{"formula": "V4NiGeC2", "sg": "P-6m2", "xc": "r2SCAN", "occupation n_4p per Ge atom": 2.8, "germanium 4p band centre (filled states only, Fermi level at zero) [eV]": -4.26, "occupation n_2p per C atom": 3.3, "carbon 2p band centre (filled states only, Fermi level at zero) [eV]": -4.75}